Calculations on Al2 Mn1 Sc6 in P6̄2m with DFT-r2SCAN yield an imaginary part of the interband dielectric function at 3 eV of 10 and an imaginary part of the interband dielectric function at 5 eV of 5.1.

With r²SCAN+U, we obtain for Ni1 O4 Ta1 in P2/c an average on-site IFC (Ni) of 340 N/m, an average on-site IFC (Ta) of 400 N/m and an average on-site IFC (O) of 222 N/m.

With r²SCAN with HSE06 band edges, we obtain for Al at the Zn position in Ba1 C1 F2 O3 Zn1 in P6₃/m (under the most favorable growth conditions for the defect) an E_f(q = +1, E_F = E_VBM) of -3.03 eV, an E_f(q = 0, E_F = E_VBM) of 3.03 eV and an E_f(q = -1, E_F = E_VBM) of 9.18 eV.

With DFT-HSE06, we obtain for C₁₅H₁₄ClN in Cc a calculated min. direct gap of 3.42 eV and a calculated band gap in the presence of spin-orbit coupling of 3.40 eV.

With DFT-r2SCAN, we obtain for Cu3 Fe1 N6 Si6 in P3̄1m a ΔE_f of 0.71 eV/atom.

Calculations on Mo1 O1 S3 Sr2 in Immm with DFT-r2SCAN yield a highest magnetic moment on any atom of 0.87 μ_B, a μ_0M of 0.00 T and a spin polarization ratio at the Fermi energy (absolute value) of 0.00 %.

With DFT-PBEsol, we obtain for a neutral Ge vacancy defect (6-fold site) in ordered Zr₀.₅Ti₀.₅GeO₄ in Cm (36-site supercell) a mean radial displacement of the defect's first coordination shell (positive outward) of 0.072 angstrom and a largest displacement of a host atom of 0.562 angstrom.

Calculations on Ca3 P4 Si2 in P2₁/c with DFT-r2SCAN yield a Frohlich coupling strength for holes of 0.822, an E_b (hole polaron) of 32 meV, a m* (hole polaron) of 0.88 m_e and an effective LO phonon energy ħω_LO of 39 meV.

Calculations on Cl6 In1 Sc1 Sn1 in P312 with r²SCAN+rVV10 shifted to the HSE06 gap yield a n(0) of 1.99, an electronic dielectric constant of 3.94, an index of refraction n for 589 nm light of 2.07, a long-wavelength birefringence of 0.073, a birefringence Δn at 589 nm of 0.090 and an Abbe number V_d of 15.

Calculations on Al2 Ba2 Mg15 in R3̄m with DFT-r2SCAN yield an unscreened Drude plasma energy of 3.01 eV, a smallest principal value of unscreened ħω_p of 2.78 eV, a position of the lowest plasmon resonance of 10.33 eV, a localised surface plasmon Q factor (−ε_1/ε_2) for 633 nm light of 1.1, an absorptance averaged over the solar spectrum in the opaque limit of 24 % and a light transmittance τ_v of a 10 nm layer of 19 %.

Calculations on Cd2 Np1 O6 Pd1 in C2/m with r²SCAN+U yield a Bader partial charge averaged over Cd sites of 1.34 e, a Bader partial charge averaged over Pd sites of 0.95 e, a Bader partial charge averaged over Np sites of 2.82 e and a Bader partial charge averaged over O sites of -1.07 e.

With r²SCAN+U, we obtain for Ba7Ca2Mn5O20 in R-3m a ΔE_f of -2.64 eV/atom.

With DFT-r2SCAN, we obtain for CaNi2Sb2 in P4/nmm a ΔE_f of -0.54 eV/atom.

With r²SCAN+rVV10 with HSE06 band edges, we obtain for Sn at the Sb position in Ba2 In1 Sb1 Se5 in Cmc2₁ (under the most favorable growth conditions for the defect) (remark: further charges may be stable; By its imaginary polar vibration the perfect crystal would distort at 0 K, and these numbers are for the undistorted form) an E_f(q = +1, E_F = E_VBM) of -0.32 eV and an E_f(q = -1, E_F = E_VBM) of 0.88 eV.

Calculations on a (100)-oriented Au1 Mg1 Zn2 surface in I4/mmm (thickness t = 4.0 Å) with DFT-HSE06 yield a calculated energy band gap of 0.00 eV.

Calculations on O4 Re1 Sr1 in Pbcn with DFT-r2SCAN (remark: the magnetic order is undecided) yield a magnetic moment per atom of 0.17 μ_B/atom.

With SCAN+rVV10, we obtain for Cu1 Mg4 Sc4 Zn1 in Cmmm a density of electronic states g(E) within roughly 0.4 eV on either side of the Fermi level of 0.837 states/eV per atom.

With DFT-HSE06, we obtain for the H interstitial in ordered BeSnAs₁.₅P₀.₅ in C2 a trap level E_t − E_v (+1/−1) of 0.92 eV and a trap depth E_c − E_t (+1/−1) of 0.44 eV.

With an optimally tuned hybrid (PBE-based), we obtain for Ca5P8 in C2/m a calculated E_g,dir − E_g,fund (OT hybrid functional) of 0.03 eV, a tuned SR EXX fraction of 22.6 % and a ⟨r²⟩ − ⟨r⟩² of the Wannier function used for tuning of 5.57 Å².

Calculations on In2AlN3 in P3m1 (+1.5% uniaxial strain along [0001], other dimensions held) with DFT-r2SCAN yield a m_e* of 0.10 m_e.

Calculations on Np1 S8 Tl4 Y3 in R3̄m with r²SCAN+rVV10 yield an energy separation to the next valence band of the same spin of 0.05 eV.

Calculations on Fe6 Sn6 Tm1 in P6/mmm with DFT-r2SCAN yield a Bader partial charge averaged over Tm sites of 1.46 e, a Bader partial charge averaged over Fe sites of 0.01 e and a Bader partial charge averaged over Sn sites of -0.25 e.

Calculations on conduction-band electrons in ordered BaAgAs₀.₅P₀.₅ in P6̄m2 with r²SCAN + spin-orbit coupling (remark: The undoped crystal's own electrons and holes change the coefficient by 10 μV/K or more up to 10¹⁹ per cm³ at 600 K and up to 10¹⁹ at 900 K, and the second set's often at heavier doping and lower temperature too. Those values, of which some even have their sign reversed, hang on the gap, and on giving electrons and holes the same relaxation time. r2SCAN usually makes a gap too narrow. HSE06 gives these bands a gap of 0.74 eV) yield a S (600 K, doping 1e+18 cm⁻³) of -198 μV/K, a S (600 K, doping 1e+19 cm⁻³) of -466 μV/K, a S (600 K, doping 1e+20 cm⁻³) of -286 μV/K and a S (600 K, doping 1e+21 cm⁻³) of -123 μV/K.

Calculations on the GaN/a-Ta₀.₇Ho₀.₃O₂.₂ interface with r²SCAN with hybrid band edges (remark: a learned potential made the glass; this method failed a lab check: barrier for electrons; 4f levels left out) yield a conduction-edge offset (Ta₀.₇Ho₀.₃O₂.₂ relative to GaN) of 1.377 eV.